ordered Hg₀.₇₅Cd₀.₂₅Se₀.₅Te₀.₅ (R3m), on the lattice of Hg3ZnSe2Te2 by r2SCAN meta-GGA → lowest ω_opt(Γ) (< 0 if imaginary) 12.23 cm^-1
gamma-TaNO by r²SCAN+D3(BJ) → lowest ω_opt(Γ) (< 0 if imaginary) 72.41 cm^-1, one-third of the trace of the high-frequency dielectric tensor 6.709, static refractive index n(0) averaged over directions 2.590
NbYSe₄ (C2/c), -2% biaxial strain in the (010) plane by DFT (PBEsol) → lowest ω_opt(Γ) (< 0 if imaginary) 36.11 cm^-1
HfTeSe (C2/m), +1.5% biaxial strain in the (100) plane, other dimensions held by r²SCAN+D3(BJ) → lowest ω_opt(Γ) (< 0 if imaginary) 54.69 cm^-1